Computed values

1. AuMgCsSeS (C2/m, No. 12): GGA-PBEsol unit-cell volume 552.1 Å³, number of formula units Z 4
2. CaLiAs (Pnma, No. 62): HSE06+D3 unit-cell volume (12 atoms) 227.0 Å³, volume per atom 18.92 Å³
3. PbAg2SiS4 (C2/m, No. 12): GGA-PBE unit cell volume (Z = 2) 354.4 Å³
4. SiGe10C3 (Imm2, No. 44): PET-MAD-S 1.6 (machine-learned potential) unit cell volume 500.3 Å³, number of formula units Z 2, volume per atom 17.87 Å³
5. AlFe6Zr4Si (P-3m1, No. 164): r²SCAN cell volume 179.3 Å³, number of formula units Z 1
6. L12 SnPd3 (Pm-3m, No. 221): GGA-PBEsol unit cell volume (Z = 1) 62.78 Å³
7. GaScY2N4 (Pmmm, No. 47): MACE-MPA-0+D3(BJ) (machine-learned potential) unit-cell volume (8 atoms) 101.6 Å³
8. W3ZrSi4 (Cmc21, No. 36): GGA-PBEsol unit cell volume 473.4 Å³, number of atoms in the cell 32, volume per atom 14.79 Å³
9. Pt3PdSi4 (Amm2, No. 38): GGA-PBEsol unit cell volume (Z = 2) 228.0 Å³
10. Ti3HfCN3 (P4/mmm): PET-OMat-S (machine-learned potential) volume of the conventional unit cell (Z = 1) 83.15 Å³, volume per atom 10.39 Å³
11. Zr3B2C2 (R-3m, No. 166): r²SCAN volume of the conventional unit cell (hexagonal axes, 21 atoms) 250.1 Å³, volume per atom 11.91 Å³
12. ordered Ge0.5Sn0.5O2 (P-4m2, No. 115): PET-OMAD-S (machine-learned potential) unit cell volume 63.92 Å³, number of atoms in the cell 6
13. Nb5Si3B (P63/mcm): GGA-PBEsol unit cell volume 261.4 Å³, number of atoms in the cell 18, volume per atom 14.52 Å³
14. half-Heusler SnPdHf: PET-OMat-S (machine-learned potential) unit cell volume 257.3 Å³, number of formula units Z 4, volume per atom 21.44 Å³
15. Re2Nb2STe7 (P3m1, No. 156): rVV10 cell volume 317.2 Å³, number of formula units Z 1, volume per atom 26.44 Å³
16. Zn8PdY3 (R3m, No. 160): r²SCAN unit-cell volume (hexagonal axes, Z = 3) 633.2 Å³